monoclinic MgCu₂SiSeS₃ in Cm, monoclinic by DFT-r2SCAN → stiffness matrix element C11 129 GPa, stiffness matrix element C12 46.9 GPa, stiffness matrix element C13 60.9 GPa, stiffness matrix element C22 128 GPa, stiffness matrix element C23 65.2 GPa, stiffness matrix element C33 95.9 GPa
orthorhombic ZnPdHf in Cmcm, orthorhombic by DFT-r2SCAN → stiffness matrix element C11 224 GPa, stiffness matrix element C12 126 GPa, stiffness matrix element C13 98.6 GPa, stiffness matrix element C22 192 GPa, stiffness matrix element C23 132 GPa, stiffness matrix element C33 238 GPa
tetragonal InAgGeSe₄ in I4̄, tetragonal by r²SCAN+rVV10 → stiffness matrix element C16 0.0 GPa
orthorhombic ZnCa₂BaO₄ in Cmcm, orthorhombic by DFT-r2SCAN → stiffness matrix element C44 39.4 GPa, stiffness matrix element C55 58.8 GPa, stiffness matrix element C66 60.9 GPa
BaNbO2N in P4mm by DFT-r2SCAN → stiffness matrix element C11 291 GPa, stiffness matrix element C12 109 GPa, stiffness matrix element C13 82.3 GPa, stiffness matrix element C33 75.9 GPa, stiffness matrix element C44 79.8 GPa, stiffness matrix element C66 106 GPa
hexagonal SnRhTm in P6̄2m, hexagonal by DFT-r2SCAN → stiffness matrix element C11 194 GPa, stiffness matrix element C12 87.6 GPa, stiffness matrix element C13 100 GPa, stiffness matrix element C33 140 GPa, stiffness matrix element C44 58.9 GPa
NaCaLaF6 in P3 by DFT-r2SCAN → stiffness matrix element C15 1.6 GPa
monoclinic C₄H₆O₂N₂ in P2₁/c, monoclinic by r²SCAN+rVV10 → stiffness matrix element C44 9.0 GPa, stiffness matrix element C55 23.4 GPa, stiffness matrix element C66 7.0 GPa, stiffness matrix element C15 7.4 GPa, stiffness matrix element C25 -0.4 GPa, stiffness matrix element C35 25.6 GPa
monoclinic VMg₅O₆ in C2/m, monoclinic by r²SCAN+U → stiffness matrix element C44 125 GPa, stiffness matrix element C55 126 GPa, stiffness matrix element C66 130 GPa, stiffness matrix element C15 7.2 GPa, stiffness matrix element C25 -7.3 GPa, stiffness matrix element C35 -0.4 GPa
MgVO(PO4) in P-1 by r²SCAN+U → stiffness matrix element C11 253 GPa, stiffness matrix element C12 89.9 GPa, stiffness matrix element C13 73.2 GPa, stiffness matrix element C22 200 GPa, stiffness matrix element C23 80.5 GPa, stiffness matrix element C33 174 GPa
Ir6Zn5Ge in Cmmm by DFT-r2SCAN → stiffness matrix element C44 120 GPa, stiffness matrix element C55 120 GPa, stiffness matrix element C66 72.1 GPa
monoclinic Sr₂P₆O₁₇ in P2₁, monoclinic by DFT-r2SCAN → stiffness matrix element C46 -1.4 GPa